Computed values

TaCo6Ga5 [Cmmm] by r2SCAN => magnetization M 0.00 μB per atom
Zr4C2Sb [Cmcm] by r2SCAN => volume-normalised absorption cross-section of a small spherical particle in water over 400–700 nm 14 μm²/μm³, volume-normalised absorption cross-section of a small spherical particle in water over 700–1350 nm 5.7 μm²/μm³
YSiO [R-3m] by r2SCAN => 1D u_rms(Y) at 0 K 0.036 Å, 1D u_rms(Si) at 0 K 0.049 Å, 1D u_rms(O) at 0 K 0.055 Å
AgCuIn2S4 [I-4] by r2SCAN => average electronic contribution to the dielectric constant 8.18
TiTa2O6 [P4_2/mnm], temperature: 300 by Boltzmann equation in r²SCAN+U => mean phonon Γ/ω at 300 K (r2SCAN+U BTE) 2.13 %, proportion of κ_lat due to intermode phonon tunnelling at 300 K (Boltzmann transport, r²SCAN+U) 5.91 %
P-6m2 MoC(11-20) on Pna21 BeSiN2(010) by r²SCAN+rVV10 (remark: this method failed a lab check: work of separation) => interfacial work of separation 2.49 J/m^2
B3 beryllium sulphide by PBEsol, with HSE06's band energies => ρ_acoustic/ρ_total for holes, to the nearest 5% 25 %, hole transport relaxation time τ_h 80 fs, μ_h (best axis, full matrix elements) 190 cm² V⁻¹ s⁻¹, magnitude of the Seebeck coefficient at a hole concentration of 10¹⁸ cm⁻³ in that model 490 μV/K, valence-band DOS mass m*_DOS based on HSE06 band energies 1.32 m_0, weighted hole mobility μ(m*_DOS/m_e)^(3/2) 280 cm² V⁻¹ s⁻¹
NaFeCl14 [P1] by r²SCAN+rVV10 => electron density-of-states effective mass 9.5 m_0, 300 K effective density of conduction-band states N_C 7.3e+20 cm⁻³, energy of the next same-spin conduction band above the lowest conduction band 0.18 eV, hole effective mass m_h* 7.4 m_0, hole density-of-states effective mass 5.6 m_0, effective density of states at the valence band edge at 300 K 3.4e+20 cm⁻³
HgIn2GaS3 [P-3m1] by HSE06+D3 => magnetization M 0.00 μB per atom
BaFe2Al9 [P6/mmm] by r2SCAN => largest site-resolved magnetic moment 1.19 μB, magnetization 0.00 T, Fermi-level spin polarization magnitude 0.00 %, energy of the lowest non-ferromagnetic order relative to the ferromagnetic state -29 meV per magnetic atom
cubic C(100) on TiO2(112) (I4_1/amd) by r²SCAN+rVV10 => shortest interatomic distance across the interface 1.24 Å
lithium niobite (LiNbO2), -1% biaxial strain in the (10-10) plane by PBEsol => static relative permittivity 14.3
zinc aluminum telluride (ZnAl2Te4) [I-42m], (001)-oriented surface by r²SCAN+rVV10 => surface ionisation energy 4.93 eV
Ca2YHfAs4 [P2/m] by r2SCAN => Re ε_r at 633 nm wavelength 4.1, imaginary permittivity ε″ at 633 nm 9.7
KLuO2 [P6_3/mmc], at 10 GPa by PBEsol0 => theoretical E_g 6.32 eV
C13H13AgN4O3S [P-1] by r²SCAN+rVV10 => shear modulus 5.8 GPa, elastic modulus (E) 15.8 GPa, Poisson's ratio 0.35, density 1.99 g cm⁻³, bulk modulus B 15.5 GPa, A^U 4.2
YMgPt6 [P4/mmm] by r2SCAN => N(E_F) with SOC 0.80 per eV per atom, cohesive energy per atom with spin-orbit coupling (SOC) 5.38 eV atom⁻¹
TaPtSi(210) slab [Pnma] by r2SCAN => WF 4.69 eV
1L-WSe2 channel with an amorphous SiZrO4 dielectric by r2SCAN (remark: a learned potential made the glass; this method failed its lab check) => density ρ of the insulating film 3.390 g cm⁻³, insulator ε_∞ 2.972
FeCo2B(010) slab [Pnma], outermost layer Co, subsurface Co by r2SCAN => WF 4.52 eV
MgInAlTe4 [I-4], at 600 K by r²SCAN+rVV10 => upper cut-off frequency enclosing 50% of the integrated spectral thermal conductivity κ(ω) for 100 nm grains 34 cm⁻¹, upper cut-off frequency enclosing 90% of the integrated spectral thermal conductivity κ(ω) for 100 nm grains 72 cm⁻¹
Mg2C3 [C2/m] by r2SCAN => C44 69.2 GPa, C55 106 GPa, C66 104 GPa, C15 1.7 GPa, C25 -16.7 GPa, C35 93.5 GPa
K2NiO2, (110) film, about 11 Å thick, with Fe for the outermost Ni by r2SCAN => magnetization M 0.60 μB per atom
Rb3Sr2US6 [C2/m] by r²SCAN+rVV10 => magnetization 0.033 T